1. beta-Si3N4 (P63/m), C on N's site next to C on N's site: HSE complex binding energy (energy released on pairing) for E_F at the VBM -0.09 eV, complex binding energy (energy released on pairing) for E_F at midgap 0.50 eV, complex binding energy (energy released on pairing) for E_F at the CBM -0.52 eV, complex binding energy (energy released on pairing) for neutral pair from neutral constituents 2.16 eV
2. Ruddlesden–Popper Ba₃Zr₂O₇, H at an interstitial site (Hᵢ): DD-RSH-CAM transition level ε(+/−) measured from the VBM 4.24 eV, transition level ε(+/−) measured down from the CBM 1.69 eV
3. Mn₄Co₃Ni (Amm2): GGA-PBEsol B_0 299 GPa
4. VMo₃ (Immm): r²SCAN shear modulus G 112 GPa, elastic modulus (E) 293 GPa, Poisson ratio (ν) 0.31, ρ_calc 9.38 g/cc, bulk modulus under hydrostatic loading 256 GPa, A^U 0.40
5. Co₃Rh (Pmmn): r²SCAN theoretical E_gap 0.00 eV
6. MnPd₆Zn₅ (Cmmm): r²SCAN average Bader charge of Mn 0.89 e, average Bader charge of Pd -0.52 e, average Bader charge of Zn 0.45 e
7. KYMgCl₆ (P3̄1c): r2SCAN+rVV10 effective mass of electrons 3.40 m₀
8. La₂InSn (Amm2): r²SCAN shear modulus G 30.3 GPa, elastic modulus (E) 76.7 GPa, Poisson ratio (ν) 0.27, ρ_calc 6.49 g/cc, bulk modulus under hydrostatic loading 54.4 GPa, A^U 0.76
9. a-(SnO₂)₀.₄₈₆(ZnO)₀.₃₈₄(Ga₂O₃)₀.₁₃: r²SCAN (remark: a learned potential made the glass) static dielectric constant 12.917
10. BaScAuTe₃ (Cmcm): HSE theoretical smallest valence-to-conduction band gap at the same k-point 1.153 eV
11. BiCrF₆ (R3̄): r2SCAN+U (remark: has imaginary modes) frequency of the most unstable phonon mode -25 cm⁻¹, high-frequency edge of the phonon DOS 629 cm⁻¹, highest LO phonon frequency at Γ 620 cm⁻¹
12. Na₂FeIrO₆ (R3): r2SCAN+U (remark: the magnetic order is undecided) net magnetic moment μ 0.30 Bohr magnetons per atom
13. Y₂PdSn₆ (Cmmm): r²SCAN elastic constant C11 126 GPa, elastic constant C12 41.8 GPa, elastic constant C13 53.9 GPa, elastic constant C22 105 GPa, elastic constant C23 43.0 GPa, elastic constant C33 111 GPa
14. Ce₂Rh₂Ga (P1̄): r²SCAN largest sphere-integrated spin magnetic moment 0.87 μB, stabilization energy of the best altermagnetic state over the best competing magnetic state -8.7 meV per magnetic atom
15. LaZn₂Ge (P4/mmm): r²SCAN 5d orbital population per La atom (occupied states) 2.9, occupied La 5d band centre relative to E_F -2.22 eV, 4f orbital population per La atom (occupied states) 0.1, occupied La 4f band centre relative to E_F -1.52 eV, 3d orbital population per Zn atom (occupied states) 10, occupied Zn 3d band centre relative to E_F -7.24 eV
16. IrS₂ (iridium disulphide) (Pnma), N on the S site (N_S), Wyckoff 4c, x = 0.26, y = 0.25, z = 0.68, in the chemical potential limit that most favors the defect: r2SCAN with HSE06 band edges ΔH_f (E_F = E_VBM + E_g/2) 2.85 eV